Crystal & Symmetry & Theory & Remark & Result \\
\hline
orthorhombic TaCo & Pmma & PBE & - & largest local moment 0.57 Bohr magnetons; spontaneous magnetization 0.00 T; abs(P(E$_F$)) 0.0 %; energetic preference for ferromagnetism over the lowest-lying alternative ordering -5 meV per magnetic atom \\
trigonal Pd$_2$TeO$_6$ & P312 & HSE06 & - & largest local moment 1.40 Bohr magnetons; spontaneous magnetization 0.00 T; energetic preference for ferromagnetism over the lowest-lying alternative ordering -26 meV per magnetic atom \\
monoclinic Cu$_4$Au$_2$O$_7$ & C2 & r2SCANh & - & largest local moment 0.68 Bohr magnetons; spontaneous magnetization 0.00 T; energetic preference for ferromagnetism over the lowest-lying alternative ordering -23 meV per magnetic atom \\
trigonal Gd$_2$ThC$_2$I & P-3m1 & r²SCAN & the magnetic order is undecided & largest local moment 6.97 Bohr magnetons; spontaneous magnetization 1.25 T; abs(P(E$_F$)) 12 %; energetic preference for ferromagnetism over the lowest-lying alternative ordering 1 meV per magnetic atom \\
CaFeSiB3 & I4/mmm & r²SCAN & - & largest local moment 2.58 Bohr magnetons; spontaneous magnetization 0.00 T; abs(P(E$_F$)) 0.0 %; energetic preference for ferromagnetism over the lowest-lying alternative ordering -34 meV per magnetic atom \\
orthorhombic SrTiF$_5$ & P2$_1$2$_1$2$_1$ & r²SCAN & the magnetic order is undecided & largest local moment 0.67 Bohr magnetons; spontaneous magnetization 0.12 T \\
trigonal NiO(OH) & P-3m1 & r2SCAN+U & - & largest local moment 1.53 Bohr magnetons; spontaneous magnetization 0.34 T; abs(P(E$_F$)) 100 % \\
orthorhombic Co$_5$Al$_4$Si$_2$ & Immm & r²SCAN & - & largest local moment 0.46 Bohr magnetons; spontaneous magnetization 0.00 T; abs(P(E$_F$)) 0.0 %; energetic preference for ferromagnetism over the lowest-lying alternative ordering -1.7 meV per magnetic atom \\
AuIrF8 & C2/m & PBE & - & largest local moment 0.81 Bohr magnetons; spontaneous magnetization 0.00 T; energetic preference for ferromagnetism over the lowest-lying alternative ordering -5 meV per magnetic atom \\
RhWO4 & Cmmm & r2SCAN+U & - & largest local moment 0.44 Bohr magnetons; spontaneous magnetization 0.00 T \\
monoclinic Ba$_2$V$_3$RuAs$_4$ & C2/m & r²SCAN & - & largest local moment 1.58 Bohr magnetons; spontaneous magnetization 0.00 T; abs(P(E$_F$)) 0.0 % \\
orthorhombic Cr$_5$F$_{11}$ & Amm2 & r2SCAN+U & - & largest local moment 3.00 Bohr magnetons; spontaneous magnetization 0.00 T; energetic preference for ferromagnetism over the lowest-lying alternative ordering -52.6 meV per magnetic atom \\
Gd3Pd7P4 & C2/m & r²SCAN & the magnetic order is undecided & largest local moment 7.04 Bohr magnetons; spontaneous magnetization 0.00 T; abs(P(E$_F$)) 0.0 %; energetic preference for ferromagnetism over the lowest-lying alternative ordering -3 meV per magnetic atom \\
orthorhombic Rb$_2$Mn$_3$Se$_4$ & C222 & r²SCAN & - & largest local moment 4.22 Bohr magnetons; spontaneous magnetization 0.23 T; energetic preference for ferromagnetism over the lowest-lying alternative ordering -296 meV per magnetic atom \\
orthorhombic Co$_2$Ni$_3$Zn$_5$ & Cmmm & r²SCAN & - & largest local moment 1.60 Bohr magnetons; spontaneous magnetization 0.00 T; abs(P(E$_F$)) 0.0 %; energetic preference for ferromagnetism over the lowest-lying alternative ordering -9 meV per magnetic atom \\
Ruddlesden-Popper Sr$_3$Mn$_2$O$_7$ & - & r2SCAN+U & - & largest local moment 2.54 Bohr magnetons; spontaneous magnetization 0.00 T; energetic preference for ferromagnetism over the lowest-lying alternative ordering -60 meV per magnetic atom \\